Calculated properties

r²SCAN run on Zr6C2N [#136] finished: unit cell volume (Z = 2) = 302.9 Å³
r²SCAN+rVV10 run on TlLuTe2 [#166] finished: unit cell volume (hexagonal axes, Z = 3) = 398.3 Å³
r²SCAN+rVV10 run on GeSbTe [#164] finished: unit cell volume (Z = 6) = 532.3 Å³
MACE-MPA-0 (machine-learned potential) run on scandium disilicate [#14] finished: unit cell volume (22 atoms) = 258.3 Å³, volume per atom = 11.74 Å³
PET-MAD-S 1.6 (machine-learned potential) run on La4ZnAg2In [#166] finished: unit cell volume (hexagonal axes, Z = 3) = 669.6 Å³
GGA-PBEsol run on TiWGe4 [#22] finished: unit cell volume = 365.3 Å³, number of formula units Z = 4
r²SCAN run on HfVTi2O8 [Pmm2] finished: unit cell volume (Z = 1) = 120.6 Å³
SevenNet-0 (machine-learned potential) run on LiBaBi [#129] finished: unit cell volume = 194.6 Å³, number of formula units Z = 2
GGA-PBEsol run on Fe5Co [#10] finished: unit cell volume = 65.73 Å³, number of atoms in the cell = 6, volume per atom = 10.95 Å³
MACE-MPA-0 (machine-learned potential) run on MgY2Zn [#225] finished: unit cell volume = 400.9 Å³, number of atoms in the cell = 16, volume per atom = 25.06 Å³
MACE-MPA-0 (machine-learned potential) run on Al8PAs3Sb4 [C2] finished: unit cell volume (32 atoms) = 826.7 Å³
r²SCAN run on LuPdGa2 [#63] finished: unit cell volume (Z = 4) = 282.1 Å³